First-principles data

ordered Zr0.5Ti0.5N (P4/mmm)
functional: DFT (r2SCAN)
(s11 + s12) at T = 0 K: 1.63 1/TPa
elastic compliance constant s13 at T = 0 K: -0.36 1/TPa
elastic compliance constant s33 at T = 0 K: 1.96 1/TPa

MgGeP2 (I-42d), Sn_{P} center, 1 in 16
functional: BLYP
remark: doubtful: it includes the strain energy of another functional's geometry
substitution energy E_sub: 1.89 eV

Zn3Ag2Sm (P6/mmm)
functional: DFT (r2SCAN)
lowest zone-centre optical mode frequency: 64 1/cm
highest zone-centre vibrational wavenumber excluding the longitudinal-optical (LO) shift: 213 1/cm

MgCoSnO4 (Imma)
functional: hybrid DFT (HSE06)
largest magnitude of the magnetisation integrated over one Co-centred atomic sphere: 2.63 μ_B

Ag2TlRbTe2 (P-3m1)
functional: r2SCAN+rVV10
remark: doubtful: it includes the strain energy of another functional's geometry
formation enthalpy: -0.49 eV per atom

MgS (R3m)
functional: DFT (PBEsol)
static k value: 6.7
measured: MgS (rock salt, Fm-3m): static permittivity 11

SnCu3Pd4 (P4/mmm)
functional: DFT (r2SCAN)
Re εr at 633 nm wavelength: -9.2
ε2 at 633 nm: 16

In2ZnMgF6 (Fm-3m)
functional: DFT (r2SCAN)
electron occupation of the 2p subshell per fluorine atom: 5.7
DOS-weighted average of E − E_VBM over occupied F 2p states: -4.64 eV

RuLi6N4 (P42/nmc)
functional: hybrid DFT (HSE06)
calculated bandgap: 1.48 eV

Hf2TiPt3Zn3 (Cmcm), (041) surface
functional: DFT (r2SCAN)
γ_surf: 1.83 J m⁻²

Sn4CaSr3O12 (Pm)
functional: DFT (r2SCAN)
elastic stiffness constant C46: -1.1 GPa

AlGa2Mg5 (P63/mmc)
functional: DFT (r2SCAN)
mean atoms-in-molecules (AIM) basin volume for Mg: 8.5 Å^3
mean atoms-in-molecules (AIM) basin volume for Ga: 45.3 Å^3
mean atoms-in-molecules (AIM) basin volume for Al: 34.9 Å^3

CoNiMg14O16 (Pmmm)
functional: r2SCAN+U
mean on-site interatomic force constant (IFC) for Mg: 190 N/m
mean on-site interatomic force constant (IFC) for Ni: 212 N/m
mean on-site interatomic force constant (IFC) for Co: 204 N/m
mean on-site interatomic force constant (IFC) for O: 197 N/m

amorphous Sr–Ti–O (20 at.% Sr, 20 at.% Ti and 60 at.% O), H_{i} center
functional: hybrid DFT (HSE06)
remark: this method failed its lab check; a learned potential made the glass; the carrier often lies away from the defect
standard deviation of the (+1/0) trap level above EV among sites: 0.13 eV
standard deviation of the (0/-1) trap level above EV among sites: 0.39 eV

MgCaSi (P4/nmm)
functional: r2SCAN, quasi-harmonic to first order
mean linear thermal expansion coefficient at room temperature from r2SCAN: 15.1 ppm/°C
average linear thermal expansion coefficient from 300 to 1000 K calculated with r2SCAN: 16.0 ppm/°C
average Grüneisen parameter at room temperature (r2SCAN): 1.41
αV BT (300 K, r²SCAN): 2.29 MPa/K
αa (300 K, r2SCAN): 16.4 ppm/°C
axial thermal expansivity along b at room temperature from r²SCAN: 16.4 ppm/°C

TaZr3Sc4N8 (R-3m)
functional: DFT (r2SCAN)
electric field gradient (EFG) Vzz at zirconium nuclei: -0.96 ×10²¹ V/m²
EFG asymmetry parameter η at the Zr site: 0.19
magnitude of the Zr quadrupole coupling constant: 4.07 MHz
Zr NQR frequency ν_NQR (highest line): 1.21 MHz
electric field gradient (EFG) Vzz at tantalum nuclei: -2.55 ×10²¹ V/m²
EFG asymmetry parameter η at the Ta site: 0.00